Computed values

crystal & symmetry & system & theory & remark & result & expt. \\
\hline
GaSnBO4 & Pnma & - & r2SCAN meta-GGA & - & hole mass (harmonic mean over directions) 1.792 m_e & - \\
C10H6Tl2F4N4 & C2/m & at 2 GPa & rVV10 & doubtful & hole mass (harmonic mean over directions) 2.292 m_e & - \\
KLaO2 & R3m & - & mBJ & doubtful & hole mass (harmonic mean over directions) 3.485 m_e & - \\
Tl2PbBr4 & C2/m & - & DFT (PBEsol) & - & hole mass (harmonic mean over directions) 0.394 m_e & - \\
Bi2Te3 & Fdd2 & - & DFT (PBEsol) & doubtful: the gap is so narrow that the bands may be inverted & hole mass (harmonic mean over directions) 0.284 m_e & Bi2Te3 (R-3m): hole mass 0.21 m_e (300 K) \\
NaLiBe2Bi2 & P-3m1 & - & TASK & - & hole mass (harmonic mean over directions) 0.222 m_e & - \\
Cd2ZnSeTe2 & P3m1 & - & EV93 & - & hole mass (harmonic mean over directions) 0.274 m_e & - \\
Br2ICl & C2/m & - & DFT-LDA & - & hole mass (harmonic mean over directions) 1.196 m_e; shear modulus (Hill average) 7.82 GPa; Young's modulus (Hill average) 20.34 GPa; highest zone-centre vibration of the computed cell 264.6 cm⁻¹; energy of mixing from BrCl and BrI in the Cmcm structure -14.08 meV/atom; Poisson's ratio (Hill average) 0.300 & - \\
CdBaNaSb & F-43m & - & r2SCAN meta-GGA & doubtful & hole mass (harmonic mean over directions) 0.439 m_e & - \\
HfBa3GeO7 & I4mm & - & SCAN & - & hole mass (harmonic mean over directions) 5.550 m_e & - \\
Sr2AuP & R-3m & - & r2SCAN meta-GGA & doubtful & hole mass (harmonic mean over directions) 0.722 m_e & - \\
Sc3In2GaN6 & P3m1 & - & DFT (PBEsol) & - & hole mass (harmonic mean over directions) 0.688 m_e; shear modulus (Hill average) 49.02 GPa; Young's modulus (Hill average) 132.1 GPa; elastic constant C11 231.4 GPa; elastic constant C12 124.4 GPa & - \\
tetrafluorosilane & C2/c & - & r2SCAN+D3(BJ) & doubtful & hole mass (harmonic mean over directions) 6.819 m_e & - \\
InKCs2BrCl3 & Pm & - & HLE16 & doubtful & hole mass (harmonic mean over directions) 2.545 m_e & - \\
ordered CdS0.6Se0.2Te0.2 & R3m & - & r2SCAN+D3(BJ)-ATM & doubtful: the gap is so narrow that the bands may be inverted & hole mass (harmonic mean over directions) 0.279 m_e & - \\
C10H12O8 & P-1 & at 4.5 GPa & mBJ & doubtful & hole mass (harmonic mean over directions) 9.257 m_e & - \\
AlCdSbSe & R3m & - & HLE17 & - & hole mass (harmonic mean over directions) 0.235 m_e & - \\
Pb2ClF5 & I4mm & - & DFT (PBEsol) & - & hole mass (harmonic mean over directions) 0.812 m_e; highest zone-centre vibration of the computed cell 457.5 cm⁻¹ & - \\
LaAuSO2 & P21 & - & r2SCAN meta-GGA & - & hole mass (harmonic mean over directions) 1.283 m_e; highest zone-centre vibration of the computed cell 577.9 cm⁻¹; energy of mixing from LaAuO3 and LaAuS3 in the P21/m structure 195.7 meV/atom & - \\
LiRb2I3Br6 & C2/m & - & PBEsol+D3(BJ) & doubtful: it relaxed to a cell whose proportions differ from the given one's by over 8% & hole mass (harmonic mean over directions) 1.068 m_e & - \\
ordered Al0.5Ga1.5CO & Fmm2 & - & r2SCAN meta-GGA & doubtful & hole mass (harmonic mean over directions) 0.527 m_e & - \\
UCs2S4 & I4/mmm & - & r2SCAN meta-GGA & - & hole mass (harmonic mean over directions) 0.907 m_e & - \\
bismuth niobate & Cmc21 & - & MS0 & - & hole mass (harmonic mean over directions) 1.463 m_e; median energy of the optical transitions 5.973 eV & - \\
ordered BeS0.2Se0.8 & R3m & - & r2SCAN+D3(BJ)-ATM+SOC & - & hole mass (harmonic mean over directions) 0.404 m_e & - \\